[DFT-r2SCAN] triclinic Pd2RhSe4 (P-1): R at λ = 450 nm = 52 %, R at λ = 550 nm = 54 %, R at λ = 633 nm = 55 %, R at λ = 650 nm = 55 %
[DFT-r2SCAN] rhombohedral Mg2Zr2Zn15 (R-3m): R at λ = 450 nm = 61 %, R at λ = 550 nm = 58 %, R at λ = 633 nm = 57 %, R at λ = 650 nm = 57 %
[DFT-r2SCAN] orthorhombic Mg2Pd3Sn (Cmmm): R at λ = 450 nm = 42 %, R at λ = 550 nm = 49 %, R at λ = 633 nm = 64 %, R at λ = 650 nm = 68 %
[DFT-r2SCAN] NbW2Mo (Fm-3m): R at λ = 450 nm = 55 %, R at λ = 550 nm = 56 %, R at λ = 633 nm = 60 %, R at λ = 650 nm = 61 %
[DFT-r2SCAN] tetragonal Ca2Rh3PdGa4 (P-4m2): R at λ = 450 nm = 55 %, R at λ = 550 nm = 61 %, R at λ = 633 nm = 64 %, R at λ = 650 nm = 65 %
[DFT-r2SCAN] tetragonal ZrNb2Al5 (I4/mmm): R at λ = 450 nm = 53 %, R at λ = 550 nm = 51 %, R at λ = 633 nm = 54 %, R at λ = 650 nm = 54 %
[DFT-r2SCAN] orthorhombic Mg6Ir5Zn (Cmmm): R at λ = 450 nm = 59 %, R at λ = 550 nm = 64 %, R at λ = 633 nm = 67 %, R at λ = 650 nm = 67 %
[DFT-r2SCAN] Sr2PdIn2 (C2/m): R at λ = 450 nm = 52 %, R at λ = 550 nm = 61 %, R at λ = 633 nm = 63 %, R at λ = 650 nm = 62 %
[DFT-r2SCAN] trigonal Sr6RhPt2 (P-31m): R at λ = 450 nm = 34 %, R at λ = 550 nm = 43 %, R at λ = 633 nm = 48 %, R at λ = 650 nm = 49 %
[DFT-r2SCAN] tetragonal Ti2MoGe2 (P4/mbm): R at λ = 450 nm = 53 %, R at λ = 550 nm = 50 %, R at λ = 633 nm = 50 %, R at λ = 650 nm = 50 %
[DFT-r2SCAN] orthorhombic ZrAuAl2 (Cmcm): R at λ = 450 nm = 50 %, R at λ = 550 nm = 50 %, R at λ = 633 nm = 53 %, R at λ = 650 nm = 53 %
[DFT-r2SCAN] BaPd2H4 (I41/a): R at λ = 450 nm = 28 %, R at λ = 550 nm = 30 %, R at λ = 633 nm = 42 %, R at λ = 650 nm = 44 %